First-principles data

A complex of an interstitial H atom and a Ta atom occupying a Zr lattice site (H$_{i}$–Ta$_{Zr}$) in monoclinic zirconia [P2$_1$/c] was studied in HSE, where its metastable (+2/+1) thermodynamic transition level above the valence band edge equals 4.36 eV, its metastable (+2/+1) thermodynamic transition level below the conduction band edge equals 0.85 eV, its metastable (+1/0) thermodynamic transition level above the valence band edge equals 3.06 eV and its metastable (+1/0) thermodynamic transition level below the conduction band edge equals 2.15 eV.
Within HSE, a complex of a Cl atom occupying a Te lattice site and a Cl atom occupying a Te lattice site (ClTe–ClTe) in sphalerite-type cadmium telluride (remark: the host may rearrange around Cl_Te–Cl_Te(0)) is found to have a metastable (+1/0) thermodynamic transition level above the valence band edge of 1.03 eV and a metastable (+1/0) thermodynamic transition level below the conduction band edge of 0.48 eV.
A complex of an Y vacancy defect and a Si atom occupying an Y lattice site (VY–SiY) in cubic yttrium oxide was studied in r²SCAN (remark: the host may rearrange around Si_Y–v_Y(+1); the host may rearrange around Si_Y–v_Y(0)), where its metastable (+1/0) thermodynamic transition level above the valence band edge equals 1.01 eV.
A complex of interstitial Si and substitutional Au (Si$_{i}$–Au$_{Si}$) in diamond cubic silicon was studied in r²SCAN (remark: Au_Si–Si_i(0) has rearranged away from the named sites), where its metastable (0/-1) thermodynamic transition level above the valence band edge equals 0.71 eV.
Ga on Hf's site in HfZrO4 [Pc] (an ordered alloy) was studied in PBE0, where its metastable (-1/-2) thermodynamic transition level above the valence band edge equals 5.84 eV.
A complex of a Sr atom occupying a Hf lattice site and a C atom occupying an O lattice site (SrHf–CO) in monoclinic hafnium oxide [P2$_1$/c] was studied in HSE, where its metastable (+3/+2) thermodynamic transition level above the valence band edge equals 1.89 eV, its metastable (+3/+2) thermodynamic transition level below the conduction band edge equals 3.80 eV, its metastable (0/-1) thermodynamic transition level above the valence band edge equals 3.21 eV and its metastable (0/-1) thermodynamic transition level below the conduction band edge equals 2.48 eV.
Within HSE, a complex of an interstitial H atom and an Ag atom occupying a Zn lattice site (H$_{i}$–Ag$_{Zn}$) in sphalerite (zinc sulfide) is found to have a metastable (-1/-2) thermodynamic transition level above the valence band edge of 2.53 eV and a metastable (-1/-2) thermodynamic transition level below the conduction band edge of 0.85 eV.
Within r²SCAN, La on Hf's site next to P on Si's site in HfSiO4 [I41/amd] (remark: La_Hf–P_Si(-4) has rearranged away from the named sites; some electrons of La_Hf–P_Si(-4) may be the host's own; La_Hf–P_Si(-4) may not be converged) is found to have a metastable (-3/-4) thermodynamic transition level above the valence band edge of 5.35 eV.